HSE predicts that pseudowollastonite-type BaGeO₃ has a theoretical bandgap energy of 5.42 eV.

r²SCAN gives LaY [Pmmn] a bulk resistivity times mean free path along the axis where the product is largest of 61.6 ×10⁻¹⁶ Ω m².

HSE gives RbCoFe₂Br₈ [P1] a theoretical bandgap energy of 1.47 eV.

r²SCAN + spin-orbit coupling predicts that holes in chalcopyrite ZnGeSb2 [I-42d] (remark: The undoped crystal's own electrons and holes change the coefficient by 10 μV/K or more up to 10¹⁸ per cm³ at 300 K, up to 10¹⁹ at 600 K and up to 10²⁰ at 900 K, and the second set's often at heavier doping and lower temperature too. Those values, of which some even have their sign reversed, hang on the gap, and on giving electrons and holes the same relaxation time. r2SCAN usually makes a gap too narrow. HSE06 gives these bands a gap of 0.47 eV) has a max. power factor/τ (Seebeck magnitude ≥ 100 μV/K, T = 300 K) of 3.7 ×10¹⁰ W/(m K² s), a max. power factor/τ (Seebeck magnitude ≥ 100 μV/K, T = 600 K) of 13 ×10¹⁰ W/(m K² s) and a max. power factor/τ (Seebeck magnitude ≥ 100 μV/K, T = 900 K) of 33 ×10¹⁰ W/(m K² s).

r²SCAN+U predicts that ZrTaVO₆ [P4₂nm] has a centroid of the Zr-projected phonon DOS of 209 cm-1, a centroid of the Ta-projected phonon DOS of 163 cm-1, a centroid of the V-projected phonon DOS of 283 cm-1 and a centroid of the O-projected phonon DOS of 433 cm-1.

HSE predicts that Sr2YbAsCl3 [P4/mmm] has a theoretical bandgap energy of 2.06 eV.

HSE06 + spin-orbit coupling predicts that free holes in AgNbO(SeO₃)₂ [Cmcm] (remark: The holes are so heavy that they may hop rather than move in bands, which the calculation assumes) has a Seebeck coefficient at 600 K and a carrier concentration of 1e+18 cm⁻³ of 796 μV K⁻¹, a Seebeck coefficient at 600 K and a carrier concentration of 1e+19 cm⁻³ of 598 μV K⁻¹, a Seebeck coefficient at 600 K and a carrier concentration of 1e+20 cm⁻³ of 399 μV K⁻¹ and a Seebeck coefficient at 600 K and a carrier concentration of 1e+21 cm⁻³ of 198 μV K⁻¹.

r²SCAN predicts that Sr₂Rh₅Cu₁₂ [R3̄m] has a Fermi-level DOS projected onto Sr 4d orbitals (per eV per Sr atom) of 0.23, a Fermi-level DOS projected onto Rh 4d orbitals (per eV per Rh atom) of 1.02 and a Fermi-level DOS projected onto Cu 3d orbitals (per eV per Cu atom) of 0.12.

r²SCAN + spin-orbit coupling gives Na₃LiSn₂O₆ [C2/m] a hole-band spin splitting of 0.00 meV, a valence-band spin-splitting strength αv of 0.00 eV Å, a conduction-band spin splitting of 0.00 meV and a spin-splitting coefficient α for conduction electrons of 0.00 eV Å.

r²SCAN+U gives pyrite-type NiF₂ a CBM effective mass of 11.00 m0.

r²SCAN predicts that PtAuAl4 [P4/mmm] has a bulk resistivity times mean free path along the axis where the product is largest of 10.0 ×10⁻¹⁶ Ω m².

r²SCAN+rVV10 predicts that the (12̄0) surface of PdS₂Cl₆ [P1̄] has a surface energy γ of 0.17 J m⁻².

optPBE-vdW gives Pd₄TeS [P6̄m2] (superlattice with 1/1 periodicity) an average DOS within approximately ±0.4 eV of the Fermi level of 0.604 states/eV per atom.

r²SCAN + spin-orbit coupling predicts that NdRuAsO [P4/nmm] (remark: The undoped crystal's own electrons and holes change the coefficient by 10 μV/K or more up to 10²¹ per cm³ at 300 K, up to 10²¹ at 600 K and up to 10²¹ at 900 K, and the second set's often at heavier doping and lower temperature too. Those values hang on the overlap, and on giving electrons and holes the same relaxation time. r2SCAN can close a real gap. In the DFT code and without spin-orbit coupling, HSE06 gives these bands no gap) has an intrinsic thermopower at 300 K of 3 μV K⁻¹, an intrinsic thermopower at 600 K of 4 μV K⁻¹ and an intrinsic thermopower at 900 K of 5 μV K⁻¹.

r²SCAN predicts that Sc₃Zr [P6̄m2] has a Fermi-level DOS projected onto Sc 3d orbitals (per eV per Sc atom) of 0.68 and a Fermi-level DOS projected onto Zr 4d orbitals (per eV per Zr atom) of 1.07.

r²SCAN predicts that Nb₅Al₃B [P6₃/mcm] has an optical reflectivity R at 450 nm of 51 %, an optical reflectivity R at 550 nm of 57 %, an optical reflectivity R at 633 nm of 59 % and an optical reflectivity R at 650 nm of 59 %.

r²SCAN gives BaAg2Al6 [P4/mmm] a ratio of absorption cross-section to particle volume for a small sphere suspended in water at wavelengths of 400 to 700 nm of 8.1 μm²/μm³ and a ratio of absorption cross-section to particle volume for a small sphere suspended in water at wavelengths of 700 to 1350 nm of 2.4 μm²/μm³.

LDA predicts that the (010) surface of Ti₅V₃C₂N₂ [Cm] (t_film = 10.2 Å) (remark: doubtful: it includes the strain energy of another functional's geometry) has a surface energy γ of 3.03 J m⁻².

r²SCAN+rVV10 gives Ca₃In₂As₄ [Pnnm] a ΔHf of -1.04 eV per atom.

r²SCAN gives CaMgGeO₄ [Pnma] a mass-specific heat capacity at 300 K of 0.661 J/(g K).

r²SCAN predicts that La₂Pd₃AuZn₄ [P4̄m2] has a principal component of the electric field gradient at the lanthanum site of -1.19 ×10²¹ V/m², an asymmetry parameter η of the La EFG tensor of 0.88, a magnitude of the La quadrupole coupling constant of 5.92 MHz and a highest La NQR frequency of 1.16 MHz.

r²SCAN+rVV10 predicts that Ba₈Pt₃S [R3̄m] has an atomization energy per atom of 4.15 eV per atom, a density ρ of 5.26 g cm⁻³ and a formation energy E_f calculated with spin–orbit coupling (SOC) of -0.840 eV per atom.

r²SCAN gives CsTl2F7 [Cmmm] a CBM effective mass of 0.43 m0.

r²SCAN+D4 predicts that Pb₄(BO₃)₂(SO₄) [P2₁/c] has a ΔHf of -1.84 eV per atom.